Calculated properties

Zr2FePtSb2 (space group I-42d), electrons
functional: HSE06 with spin–orbit coupling
(S²σ/τ)_max at T = 300 K: 16 ×10¹⁰ W/(m K² s)
(S²σ/τ)_max at T = 600 K: 45 ×10¹⁰ W/(m K² s)
(S²σ/τ)_max at T = 900 K: 69 ×10¹⁰ W/(m K² s)

defect chalcopyrite CdGa2Se4 (space group I-4), electrons
functional: HSE06 with spin–orbit coupling
(S²σ/τ)_max at T = 300 K: 1.7 ×10¹⁰ W/(m K² s)
(S²σ/τ)_max at T = 600 K: 4.6 ×10¹⁰ W/(m K² s)
(S²σ/τ)_max at T = 900 K: 8.3 ×10¹⁰ W/(m K² s)

Ba4OCl6 (space group P63mc), electrons
functional: r2SCAN with spin–orbit coupling
(S²σ/τ)_max at T = 300 K: 8.8 ×10¹⁰ W/(m K² s)
(S²σ/τ)_max at T = 600 K: 22 ×10¹⁰ W/(m K² s)
(S²σ/τ)_max at T = 900 K: 30 ×10¹⁰ W/(m K² s)

ZnHfN2 (space group P3m1, trigonal), holes
functional: HSE06 with spin–orbit coupling
(S²σ/τ)_max at T = 300 K: 7.6 ×10¹⁰ W/(m K² s)
(S²σ/τ)_max at T = 600 K: 28 ×10¹⁰ W/(m K² s)
(S²σ/τ)_max at T = 900 K: 62 ×10¹⁰ W/(m K² s)

CaCd2Sb2 (space group P-3m1, trigonal), electrons in the conduction band
functional: r2SCAN with spin–orbit coupling
remark: The undoped crystal's own electrons and holes change the coefficient by 10 μV/K or more up to 10¹⁸ per cm³ at 600 K and up to 10¹⁹ at 900 K, and the second set's often at heavier doping and lower temperature too. Those values hang on the gap, and on giving electrons and holes the same relaxation time. r2SCAN usually makes a gap too narrow. HSE06 gives these bands a gap of 0.56 eV
(S²σ/τ)_max at T = 300 K: 14 ×10¹⁰ W/(m K² s)
(S²σ/τ)_max at T = 600 K: 40 ×10¹⁰ W/(m K² s)
(S²σ/τ)_max at T = 900 K: 70 ×10¹⁰ W/(m K² s)

InSiTe3 (space group C2/m), holes
functional: r2SCAN with spin–orbit coupling
remark: The undoped crystal's own electrons and holes change the coefficient by 10 μV/K or more up to 10¹⁸ per cm³ at 600 K and up to 10¹⁹ at 900 K, and the second set's often at heavier doping and lower temperature too. Those values, of which some even have their sign reversed, hang on the gap, and on giving electrons and holes the same relaxation time. r2SCAN usually makes a gap too narrow. HSE06 gives these bands a gap of 0.91 eV
(S²σ/τ)_max at T = 300 K: 11 ×10¹⁰ W/(m K² s)
(S²σ/τ)_max at T = 600 K: 23 ×10¹⁰ W/(m K² s)
(S²σ/τ)_max at T = 900 K: 30 ×10¹⁰ W/(m K² s)

Ba9Ge4O (space group I4/m), holes
functional: r2SCAN with spin–orbit coupling
remark: The undoped crystal's own electrons and holes change the coefficient by 10 μV/K or more up to 10¹⁸ per cm³ at 300 K, up to 10²⁰ at 600 K and up to 10²⁰ at 900 K, and the second set's often at heavier doping and lower temperature too. Those values, of which some even have their sign reversed, hang on the gap, and on giving electrons and holes the same relaxation time. r2SCAN usually makes a gap too narrow. HSE06 gives these bands a gap of 0.39 eV
(S²σ/τ)_max at T = 600 K: 21 ×10¹⁰ W/(m K² s)

CaInBr3 (space group Cmcm, orthorhombic), holes
functional: HSE06 with spin–orbit coupling
(S²σ/τ)_max at T = 300 K: 5.0 ×10¹⁰ W/(m K² s)
(S²σ/τ)_max at T = 600 K: 12 ×10¹⁰ W/(m K² s)

Hg4Te3Se (space group Pmn2_1, orthorhombic), electrons in the conduction band
functional: HSE06 with spin–orbit coupling
(S²σ/τ)_max at T = 300 K: 0.80 ×10¹⁰ W/(m K² s)
(S²σ/τ)_max at T = 600 K: 2.1 ×10¹⁰ W/(m K² s)
(S²σ/τ)_max at T = 900 K: 4.0 ×10¹⁰ W/(m K² s)

HgCdTe2 (space group I-42d, tetragonal), holes
functional: r2SCAN with spin–orbit coupling
remark: The undoped crystal's own electrons and holes change the coefficient by 10 μV/K or more up to 10¹⁸ per cm³ at 300 K, up to 10¹⁹ at 600 K and up to 10¹⁹ at 900 K, and the second set's often at heavier doping and lower temperature too. Those values, of which some even have their sign reversed, hang on the gap, and on giving electrons and holes the same relaxation time. r2SCAN usually makes a gap too narrow. HSE06 gives these bands a gap of 0.48 eV
max. power factor/τ (Seebeck magnitude ≥ 100 μV/K, T = 900 K): 29 ×10¹⁰ W/(m K² s)

Mg3Ga2S6 (space group R3, rhombohedral), electrons in the conduction band
functional: HSE06 with spin–orbit coupling
(S²σ/τ)_max at T = 300 K: 2.3 ×10¹⁰ W/(m K² s)
(S²σ/τ)_max at T = 600 K: 6.2 ×10¹⁰ W/(m K² s)
(S²σ/τ)_max at T = 900 K: 11 ×10¹⁰ W/(m K² s)

anti-Ruddlesden-Popper Ca4Sb2O (space group I4/mmm), holes
functional: HSE06 with spin–orbit coupling
(S²σ/τ)_max at T = 300 K: 4.8 ×10¹⁰ W/(m K² s)
(S²σ/τ)_max at T = 600 K: 13 ×10¹⁰ W/(m K² s)
(S²σ/τ)_max at T = 900 K: 22 ×10¹⁰ W/(m K² s)